DFT results

At the r2SCAN+rVV10 level, monoclinic CoTh2Br2 (space group #12) shows a calculated band gap in the presence of spin-orbit coupling of 0.00 eV.

At the r²SCAN level, hexagonal Zr3SnN2 (space group #194) shows a calculated band gap in the presence of spin-orbit coupling of 0.00 eV.

According to r²SCAN, tetragonal CaSn2Ge (space group #123) has a calculated band gap in the presence of spin-orbit coupling of 0.00 eV.

At the HSE level, monoclinic AlTa2Te4 (space group #14) shows a calculated band gap in the presence of spin-orbit coupling of 0.00 eV.

At the HSE level, orthorhombic PdTe4 (space group #53) shows a calculated band gap in the presence of spin-orbit coupling of 0.00 eV.

At the r²SCAN level, Mg2PdSn (space group P4/mmm) shows a calculated band gap in the presence of spin-orbit coupling of 0.00 eV.

According to r²SCAN, monoclinic In5Bi (space group #12) has a calculated band gap in the presence of spin-orbit coupling of 0.00 eV.

At the HSE level, a random substitutional alloy of In0.25Al0.75N (space group #186) shows a calculated band gap in the presence of spin-orbit coupling of 3.60 eV and a calculated bandgap bowing coefficient b of 4.08 eV.

According to r2SCAN+rVV10, orthorhombic UTe2Cl (space group #63) has a calculated band gap in the presence of spin-orbit coupling of 0.00 eV.

At the r²SCAN level, trigonal SrLaPt2P2 (space group #164) shows a calculated band gap in the presence of spin-orbit coupling of 0.00 eV.

At the r²SCAN level, tetragonal Mg5AuIn (space group #123) shows a calculated band gap in the presence of spin-orbit coupling of 0.00 eV.

According to r2SCAN+rVV10, cubic AgRh4Te8 (space group #216) has a calculated band gap in the presence of spin-orbit coupling of 0.00 eV.

According to r²SCAN, orthorhombic Pt6Zn5Ge (space group #71) has a calculated band gap in the presence of spin-orbit coupling of 0.00 eV.

At the HSE level, tetragonal BaAu2Si (space group #122) shows a calculated band gap in the presence of spin-orbit coupling of 0.00 eV.

At the HSE level, orthorhombic Mg2InN (space group #63) shows a calculated band gap in the presence of spin-orbit coupling of 0.00 eV.

According to r²SCAN, orthorhombic Hf2Co2Si (space group #65) has a calculated band gap in the presence of spin-orbit coupling of 0.00 eV.

According to HSE, a random substitutional alloy of Ge0.625Sn0.375Se (space group #62) has a calculated band gap in the presence of spin-orbit coupling of 1.29 eV, a calculated lowest direct bandgap of 1.48 eV and a calculated bandgap bowing coefficient b of 0.17 eV.

At the r²SCAN level, monoclinic Rb2Cu4Cm4S9 (space group #12) shows a calculated band gap in the presence of spin-orbit coupling of 0.93 eV.

According to r²SCAN, monoclinic Co3Ni2Ir3 (space group #12) has a calculated band gap in the presence of spin-orbit coupling of 0.00 eV.

According to HSE, orthorhombic palladium ditelluride (PdTe2) (space group #58) has a calculated band gap in the presence of spin-orbit coupling of 0.00 eV. When PdTe2 (C6, P-3m1) is measured, the band gap is 0 eV (a metal, no gap).

At the HSEsol level, triclinic Na2Si25C24H15I (space group #1) shows a calculated band gap in the presence of spin-orbit coupling of 3.59 eV, a density of 2.42 g/cm^3 and a ΔE vs. competing phases of 46 meV/atom.

According to r²SCAN, hexagonal CaPt2B (space group #180) has a calculated band gap in the presence of spin-orbit coupling of 0.00 eV.

At the r²SCAN level, CoRh3Ir4 (space group C2/m) shows a calculated band gap in the presence of spin-orbit coupling of 0.00 eV.

According to r2SCAN+rVV10, monoclinic SbSe (space group #12) has a calculated band gap in the presence of spin-orbit coupling of 0.00 eV.